cubic ordered CdTe0.75Se0.25 (P-43m) by DFT-PBEsol → cell volume V 261.2 Å³, number of atoms in the cell 8
orthorhombic CsBeAsO4 (Pna2_1) by DFT-r2SCAN → cell volume V 430.1 Å³, number of atoms in the cell 28
Ti4CrWAl4 (P4/m) by DFT-PBEsol → cell volume V 159.0 Å³, number of atoms in the cell 10
ZrIr2Si (Cmcm) by PET-OMat-S (machine-learned potential) → cell volume V 251.9 Å³, number of formula units Z 4, volume per atom 15.74 Å³
tetragonal TaNb2Mo5 (I4/mmm) by HSE12+SOC → cell volume V (16 atoms) 258.6 Å³, volume per atom 16.16 Å³
hexagonal Hf2Fe3Si (P6_3/mmc) by DFT-r2SCAN → cell volume V 169.9 Å³, number of atoms in the cell 12
ScAlBr4Cl2 (P-1) by PET-OMat-S (machine-learned potential) → cell volume V 213.6 Å³, number of atoms in the cell 8
cubic Sc6Ni7Al16 (Fm-3m) by DFT-PBE → cell volume V (Z = 4) 1772 Å³, volume per atom 15.28 Å³
LiNbSe3 (R-3c) by vdW-DF-cx → cell volume V (hexagonal axes, Z = 6) 670.6 Å³, volume per atom 22.35 Å³
cubic Zn4As (Pm-3m) by DFT (LDA) → cell volume V (5 atoms) 106.1 Å³
monoclinic ordered SnWS1.5Se2.5 (Pm) by r2SCAN+rVV10 → cell volume V 273.8 Å³, number of atoms in the cell 12
hexagonal HCdSeCl (P6_3mc) by PET-OMat-S (machine-learned potential) → cell volume V (8 atoms) 200.1 Å³